When SrCaO4 (space group C2) is calculated with r2SCAN, the unit-cell volume is 167.4 Å³ and the number of formula units Z is 2.
When L12 Fe3Pt is calculated with r²SCAN+D4, the unit-cell volume (4 atoms) is 52.16 Å³.
When Mg4NiPt (space group I422) is calculated with r2SCAN, the unit-cell volume is 213.4 Å³ and the number of atoms in the cell is 12.
When rutile-type SiO2 is calculated with PBEsol, the unit-cell volume (Z = 2) is 47.19 Å³.
When Ba2Mg2AsPO (space group Cmcm) is calculated with GAM, the unit-cell volume is 681.9 Å³ and the number of atoms in the cell is 28.
We ran r²SCAN+U on ScV2O4 (space group I41/amd) and found that its unit-cell volume is 317.5 Å³, its number of formula units Z is 4 and its volume per atom is 11.34 Å³.
We ran PBEsol on RuWO5 (space group C2/c) and found that its unit-cell volume is 416.0 Å³ and its number of formula units Z is 4.
When Cs2Fe4SbP3 (space group Amm2) is calculated with PBEsol, the unit-cell volume (20 atoms) is 425.7 Å³ and the volume per atom is 21.29 Å³.
We ran r²SCAN+rVV10 on YbMg2Bi2 (space group P-3m1) and found that its unit-cell volume is 146.1 Å³ and its number of atoms in the cell is 5.
We ran r2SCAN on ZrFeSn2 (space group Cmmm) and found that its unit-cell volume (24 atoms) is 478.6 Å³ and its volume per atom is 19.94 Å³.
We ran r²SCAN+rVV10 on Hf2PNS (space group P21/m) and found that its unit-cell volume (20 atoms) is 352.4 Å³.
When U2NiSi3 (space group Fmmm) is calculated with r2SCAN, the unit-cell volume is 898.1 Å³ and the number of formula units Z is 8.